First-principles data

A substitutionally disordered alloy of CdS₀.₆₃₆Se₀.₃₆₄ (P6₃mc, No. 186) was studied in r²SCAN+rVV10, where its mixing energy equals 3.5 meV/atom, its interaction parameter equals 0.030 eV per shared site, its density equals 5.12 g/cm³ and its volume above Vegard's law equals -0.1 %.

Fr₃Hg₂F₉ (P-3m1, No. 164) was studied in r2SCAN meta-GGA, where its electrons per atom (filled shells, Hg 5d) equals 9.6, its band centre from the valence band top (filled shells, Hg 5d) equals -5.15 eV, its electrons per atom (filled shells, F 2p) equals 5.7 and its band centre from the valence band top (filled shells, F 2p) equals -2.19 eV.

Na3CeSb2S6 (C2/m) was studied in HSE06 hybrid DFT, where its computed band gap equals 2.42 eV.

Within r2SCAN meta-GGA, Pd₉Ge₂Bi (P4/mmm, No. 123) is found to have a shear modulus of 47.5 GPa, a Young's modulus of 130 GPa, a Poisson ratio of 0.37, a density of 11.6 g/cm³, a hydrostatic bulk modulus of 162 GPa and a universal anisotropy index of 0.27.

Pd3AuAl2 (P21/m) was studied in r2SCAN meta-GGA, where its colour CIELAB (L*) equals 80, its colour CIELAB (a*) equals 2, its colour CIELAB (b*) equals 8 and its colour CIELAB (C*) equals 9.

Within r²SCAN+rVV10 with HSE06 band edges, Sn at the Ga position (Sn(Ga)) in Sr₂GaSiP (P2₁/m, No. 11) (in the growth that favours it most) (remark: further charges may be stable) is found to have a formation energy with Fermi level in mid gap of 0.80 eV.

Within r2SCAN meta-GGA, Y₄TiSi₂O₉F₆ (Cmcm, No. 63) is found to have a mean on site force constant (Y) of 248 N/m, a mean on site force constant (Ti) of 370 N/m, a mean on site force constant (Si) of 704 N/m, a mean on site force constant (O) of 282 N/m and a mean on site force constant (F) of 108 N/m.

NaTm(SeO₄)₂ (P-1, No. 2) was studied in r2SCAN meta-GGA, where its bulk over shear modulus equals 2.07, its longitudinal sound speed equals 4.79 km/s, its transverse sound speed equals 2.60 km/s, its mean sound speed equals 2.90 km/s, its Debye temperature equals 367 K and its minimum lattice thermal conductivity equals 1.0 W/(m K).

Cs3Pm2HoS6 (C2/m) was studied in r²SCAN+rVV10, where its electrons per atom (filled shells, Cs 5p) equals 6.0, its band centre from the valence band top (filled shells, Cs 5p) equals -7.89 eV, its electrons per atom (filled shells, Pm 5d) equals 1.8, its electrons per atom (filled shells, Ho 5d) equals 1.8, its electrons per atom (filled shells, S 3p) equals 4.9 and its band centre from the valence band top (filled shells, S 3p) equals -1.28 eV.

A dilute Cu solute in Zr2NbC3 (P63/mmc) was studied in r2SCAN meta-GGA, where its heat of solution of Cu equals 2.14 eV, its heat of solution of Cu at saturation equals 2.14 eV, its change of volume by one atom of Cu equals 10.2 Å³ and its excess of the heat at saturation over that from the element equals 0.00 eV.

the LiCl(100)/Lu₂WO₆(101) heterojunction was studied in r²SCAN+rVV10 with HSE06 band edges, where its valence offset (film less substrate) equals 0.116 eV and its conduction offset (film less substrate) equals 3.27 eV.

N at the O position (N(O)) in lithiowodginite (LiTa₃O₈) (site 8f at 0.12 0.2 0.6) was studied in HSE06 hybrid DFT, where its transition level above valence band (+3/+2) equals 1.67 eV and its transition level below conduction band (+3/+2) equals 3.27 eV.

Within r2SCAN meta-GGA, a random alloy of SnO1.875Te0.125 (P42/mnm) (remark: The cell didn't keep the structure that is given, since its atoms moved up to 2.2 Å from their sites, so its values are those of a distorted form; The semilocal gap was 1.58 eV narrower at other k-points than at the end members' valleys, so the gap is too wide by about that) is found to have a mixing energy of 187.3 meV/atom, an interaction parameter of 4.795 eV per shared site, a density of 6.85 g/cm³ and a volume above Vegard's law of 1.7 %.

Within r²SCAN+rVV10, Tl₂CdBr₄ (Pbam, No. 55) is found to have a mean phonon frequency (Tl) of 41 cm-1, a mean phonon frequency (Cd) of 90 cm-1 and a mean phonon frequency (Br) of 92 cm-1.

The (20-1) surface plane of Ca₆Ag₃Ge₅ (Cm, No. 8) (Ca termination above CaGe, Ca and Ge) was studied in r2SCAN meta-GGA, where its work function equals 2.62 eV.

Ni₁₃In₉ (C2/m, No. 12) was studied in r2SCAN meta-GGA, where its elastic constant (C44) equals 60.0 GPa, its elastic constant (C55) equals 37.7 GPa, its elastic constant (C66) equals 43.8 GPa, its elastic constant (C15) equals 3.9 GPa, its elastic constant (C25) equals 6.5 GPa and its elastic constant (C35) equals -5.7 GPa.